The complex formed by C at the O position and Zr at the Al position in sapphire (Al<sub>2</sub>O<sub>3</sub>) was studied in HSE06 (remark: C_O–Zr_Al(-3) has rearranged away from the named sites; the host may rearrange around C_O–Zr_Al(-3)), where its binding energy (positive if they attract) (C_O(-2) + Zr_Al(-1) → C_O–Zr_Al(-3)) equals 0.09 eV.

TaVFe [Imma] was studied in r2SCAN, where its elastic constant (C44) equals 87.0 GPa, its elastic constant (C55) equals 95.6 GPa and its elastic constant (C66) equals 81.4 GPa.